Calculated properties

Formula  Theory  Remark  Density [g/cm³]  Young's modulus [GPa]  Mean coordination of the cations  Mean bond length [Å]  Formation energy [eV/atom]
a-Al18.9Si14.8Mg4.2O62.1  r²SCAN+rVV10  a learned potential made the glass  2.798  108.492  4.298  1.768  -3.073